Computed values

Formula & Space group & Method & Result \\
\hline
InGaPSb & Ima2, #46 & PET-OMAD-S (machine-learned potential) & cell volume V (32 atoms) 857.9 Å³ \\
SnGe2SiO8 & P-1, #2 & SevenNet-l3i5+D3(BJ) (machine-learned potential) & cell volume V 117.1 Å³; number of formula units Z 1; volume per atom 9.756 Å³ \\
β-cristobalite SiO2 & I-42d & MACE-MPA-0 (machine-learned potential) & cell volume V 189.6 Å³; number of formula units Z 4 \\
Ti36SnSi17N18 & P-6m2, #187 & DFT (r2SCAN) & cell volume V 888.5 Å³; number of atoms in the cell 72 \\
Ca3MgTa2N6 & C2/m, #12 & HSEsol & cell volume V 285.8 Å³; number of formula units Z 2 \\
LuNi & Pnma & vdW-DF2 & cell volume V (Z = 4) 159.8 Å³; volume per atom 19.98 Å³ \\
Pb2HgO2F2 & C2/m, #12 & DFT (r2SCAN) & cell volume V 259.1 Å³; number of atoms in the cell 14 \\
SiGe & P63/mmc, #194 & DFT (PBEsol) & cell volume V 70.53 Å³; number of formula units Z 2 \\
NiRu3Si8 & Pm-3m, #221 & optB88-vdW & cell volume V (Z = 1) 183.0 Å³; volume per atom 15.25 Å³ \\
Ba3Cr2S6 & R-3c, #167 & hybrid DFT (HSE06) & cell volume V (hexagonal axes) 1566 Å³; number of atoms in the cell 66 \\
Bi2SbS4Br & C2/m, #12 & r2SCAN+rVV10 & cell volume V 393.0 Å³; number of atoms in the cell 16 \\
La2RhGe & Amm2, #38 & DFT (PBEsol) & cell volume V 194.6 Å³; number of formula units Z 2 \\
Y4N3 & R-3m & DFT (PBEsol) & cell volume V (hexagonal axes) 354.2 Å³; number of formula units Z 3 \\
Hf6Rh5Zn & Immm, #71 & DFT (r2SCAN) & cell volume V 417.4 Å³; number of formula units Z 2 \\
MnFe3In3GaO12 & P63/mmc, #194 & r2SCAN+U & cell volume V 456.8 Å³; number of atoms in the cell 40 \\
In2SiTe & I-42d, #122 & HSE06+D3 & cell volume V 488.0 Å³; number of formula units Z 4 \\
Y2ScTiO6 & R-3 & SevenNet-l3i5+D3(BJ) (machine-learned potential) & cell volume V (hexagonal axes) 366.0 Å³; number of atoms in the cell 30 \\
1T-SiTe2 & P-3m1, #164 & SCAN+rVV10 & cell volume V (Z = 1) 83.77 Å³ \\
In2GaAlN4 & I-4, #82 & DFT (PBEsol) & cell volume V 207.8 Å³; number of formula units Z 2; volume per atom 12.99 Å³ \\
Zr4C3N & Pm-3m, #221 & PET-OMAD-S (machine-learned potential) & cell volume V 99.72 Å³; number of formula units Z 1; volume per atom 12.46 Å³ \\
YPt2Ag3 & Imm2, #44 & DFT (r2SCAN) & cell volume V (Z = 2) 222.0 Å³; volume per atom 18.50 Å³ \\
vacancy-ordered double perovskite Rb2SnBr6 & Fm-3m & DFT (LDA) & cell volume V (Z = 4) 1120 Å³; volume per atom 31.10 Å³ \\
Mn5Ir2Ga & P-4m2, #115 & DFT (r2SCAN) & cell volume V (Z = 1) 112.1 Å³ \\
RuCo4Ni & Amm2 & MACE-MPA-0 (machine-learned potential) & cell volume V (Z = 2) 137.9 Å³ \\
Co6NiAgCu4 & Cm & DFT (r2SCAN) & cell volume V (Z = 2) 279.6 Å³ \\
OsGa2 & Fddd, #70 & PET-MAD-S 1.6 (machine-learned potential) & cell volume V (Z = 8) 337.7 Å³ \\
LaMn2Si2 & I4/mmm, #139 & DFT (PBE) & cell volume V (Z = 2) 171.1 Å³ \\
Tb2CoGa8 & P4/mmm & DFT (r2SCAN) & cell volume V (11 atoms) 195.0 Å³ \\
ordered Sn0.25Ge0.75 & Pmn21, #31 & DFT (PBE) & cell volume V 214.4 Å³; number of atoms in the cell 8 \\
Ta4Nb4W & I4/mmm, #139 & DFT (r2SCAN) & cell volume V 319.0 Å³; number of formula units Z 2 \\
La2CaAl & P4mm, #99 & DFT (r2SCAN) & cell volume V (4 atoms) 132.7 Å³; volume per atom 33.16 Å³ \\
Sc3CuAl3Si2 & P-62m, #189 & DFT (PBEsol) & cell volume V (9 atoms) 147.9 Å³ \\